Formula & Symmetry & Theory & Total magnetic moment per atom [μB per atom] \\
\hline
Ba$_{4}$Co$_{2}$S$_{4}$I$_{5}$ & I4/m & r2SCAN+rVV10 & 0.1 \\
Li$_{4}$MnTiW$_{2}$O$_{12}$ & P1 & r2SCAN+U & 0.0 \\
Hf-Mn-Co compound Hf$_{5}$Mn$_{4}$Co & P4/mmm & DFT-PBEsol & 0.2 \\
Sr11Mg2Si10 & C2/m & DFT-r2SCAN & 0.0 \\